DFT results

- Nb2Si2C3 (I4/mmm): DFT (r2SCAN) C33 411.7 GPa, C44 70.66 GPa, VRH Poisson's ratio 0.299, longitudinal sound speed in the polycrystalline material 7.616 km/s, transverse elastic wave velocity in the polycrystal 4.079 km/s, Debye temperature (elastic) 603.4 K
- Ba2DyGaS5 (No. 36): DFT (PBE) (remark: 4f levels left out) calculated smallest direct band-gap energy Eg,dir 1.67 eV
- AgLaO7Ta2 (No. 119): DFT (r2SCAN) formation energy per atom -2.88 eV/atom
- Cu with 0.225% Ti, 30 nm grains and Σ5(310) boundaries: PBE activation and segregation energies in a Korhonen-type stress, solute and void model log₁₀(τ/h) 3.03